Fe4NiRh5 [P4/mmm] | r²SCAN | formation energy relative to the convex hull 11 meV per atom | cohesive energy (E_coh) 5.23 eV atom⁻¹ | Fermi-level density of states 0.49 per eV per atom | band-structure Sommerfeld coefficient γ_band 11.6 mJ/(mol K²) | volumetric mass density 9.98 g/cm3